Simulation summary

Calculations on interstitial H in NaTa3O8 [Ibam] (in the growth that favours it most) with r2SCAN with HSE06 band edges (remark: further charges may be stable) yield a formation energy (charge +1, Fermi level at VBM) of -1.81 eV and a formation energy (charge -1, Fermi level at VBM) of 6.44 eV.

Calculations on Cr on Al's site in YAG (Y3Al5O12) [Ia-3d] (site 16a at 0 0 0, in the growth that favours it most) with r2SCAN with HSE06 band edges yield a formation energy (charge +3, Fermi level at VBM) of -2.95 eV, a formation energy (charge +2, Fermi level at VBM) of -2.90 eV, a formation energy (charge +1, Fermi level at VBM) of -1.99 eV, a formation energy (charge 0, Fermi level at VBM) of 0.06 eV and a formation energy (charge -1, Fermi level at VBM) of 6.16 eV.

Calculations on La3Pt4Zn7 [C2/m] with DFT (r2SCAN) (remark: metallic, and in good metals electrons carry most of the heat) yield a ratio of bulk modulus to shear modulus of 4.05, a longitudinal wave velocity of 3.56 km s⁻¹, a sound velocity vT (shear mode) of 1.53 km s⁻¹, an average speed of sound of 1.73 km s⁻¹, a Debye temperature of 193 K and a minimum lattice thermal conductivity of 0.52 W/m·K.

With HSE06 with spin–orbit coupling, we obtain for holes in Sr₂MgWN₄ [Pmmn] a Seebeck coefficient (1e+18 cm⁻³ doping, 900 K) of 806 μV/K, a Seebeck coefficient (1e+19 cm⁻³ doping, 900 K) of 608 μV/K, a Seebeck coefficient (1e+20 cm⁻³ doping, 900 K) of 410 μV/K and a Seebeck coefficient (1e+21 cm⁻³ doping, 900 K) of 219 μV/K.

Calculations on ordered LiGaS₁.₅Se₀.₅ [C2] with r2SCAN+D3(BJ)-ATM yield an average ε∞ of 4.768 and a direction-averaged n(0) of 2.184.

With hybrid DFT (HSE06), we obtain for Al incorporated on the Hf site in amorphous hafnium-silicon-nitrogen-oxygen (18.2 at.% Hf, 18.2 at.% Si, 18.2 at.% N and 45.5 at.% O) (average over sites) (remark: this method failed its lab check in oxides; a learned potential made the glass; the carrier often lies away from the defect) a trap level Et − Ev (0/−1) of 0.85 eV and a trap depth Ec − Et (0/−1) of 3.54 eV.

Calculations on LuWN₃ [Ama2] with DFT-PBEsol yield a lowest Γ-point phonon frequency excluding acoustic modes (imaginary reported as negative) of 68.28 cm⁻¹, an average ε∞ of 7.860 and a direction-averaged n(0) of 2.804.

With PET-OMAD-S (machine-learned potential), we obtain for ZrNiGe [Pnma] a cell volume per atom of 15 A^3/atom.

With DFT (r2SCAN), we obtain for Ca₂Ni₃PdAs₄ [P4̄m2] a 4p-projected electron count per As site in the occupied bands of 4.0 and a normalized first moment of the occupied As 4p projected density of states about EF of -3.94 eV.

With DFT (r2SCAN), we obtain for Pb2Ti2O5 [Pmmm] a cell volume per atom of 14 A^3/atom.

Calculations on CsMnIn₂Br₅ [I4/mcm] with hybrid DFT (HSE06) yield a theoretical electronic band gap of 3.1 eV.

Calculations on Fr2ZnF4 [I4/mmm] with DFT-PBEsol (remark: without LO-TO splitting) yield a highest phonon wavenumber at q = 0 (without LO–TO splitting) of 397 cm⁻¹.

Calculations on LaAu₂CdGa₂ [P3̄m1] (uniaxially strained by +3% along [0001]) with DFT (r2SCAN) yield a cell volume per atom of 21 A^3/atom.

With r2SCAN+rVV10, we obtain for α-BiTaO₄ (010) on top of tetragonal SnO₂ (101) a work of separation (WoS) of 1.04 J m-2, a shortest interatomic distance across the interface of 2.18 Å and an interface dipole of -2.70 eV.

With DFT (LDA), we obtain for rutile tin dioxide [P4₂/mnm] a theoretical electronic band gap of 1.0 eV. Experiment gives it a band gap of 3.5 eV (n-type electrode).

With r2SCAN+rVV10, we obtain for Mg₃H₄O [R3̄m] a G of 22 GPa and a Young's modulus of 54 GPa.